Computed values

Crystal, Symmetry, System, Method, Median mean free path of heat-carrying phonons [nm], Median group speed of heat-conducting phonon modes [km s⁻¹], Median relaxation time of heat-carrying phonons [ps]
MgZrPt2Sb2, I-42d, at a temperature of 600 K, DFT-r2SCAN, 40, 2.2, 15
AuInS, P2_1/c, at a temperature of 300 K, DFT-r2SCAN, 97, 1.5, 53
YCoC, P4_2/mmc, at a temperature of 600 K, DFT-r2SCAN, 23, 2.9, 8.8
Co4Nb2O9, P-3c1, at 300 K, r²SCAN+U, 33, 3.1, 7.7
Ba2GeP2, P2_1/c, at a temperature of 600 K, r²SCAN+rVV10, 20, 2.2, 8.1
Y2InSbO7, Imma, at a temperature of 300 K, DFT-r2SCAN, 20, 3.6, 4.2
Sr3Ga2O6, I4/mmm, at a temperature of 600 K, DFT-r2SCAN, 7.0, 3.3, 2.2
GaAlO3, Pna2_1, at a temperature of 600 K, DFT-r2SCAN, 3.9, 3.7, 0.96
Ga2Te2Se, Cc, at a temperature of 300 K, r²SCAN+rVV10, 50, 1.6, 29
SrHfTeO6, P-31c, at a temperature of 300 K, DFT-r2SCAN, 33, 2.4, 12
ZnWN2, P6_3mc, at a temperature of 300 K, DFT-r2SCAN, 45, 3.3, 12
ThSnI6, P-31c, at a temperature of 300 K, r²SCAN+rVV10, 5.4, 0.99, 6.3
Na2LiAlF6, P21/c, at 300 K, DFT-r2SCAN, 12, 3.2, 3.3
LaCuMgS3, P2_1/m, at a temperature of 300 K, DFT-r2SCAN, 31, 2.6, 10
La2TeF4, R-3m, at 300 K, DFT-r2SCAN, 14, 2.3, 6.0
BaSr2CaSb2O, I4mm, at 300 K, r²SCAN+rVV10, 24, 2.1, 11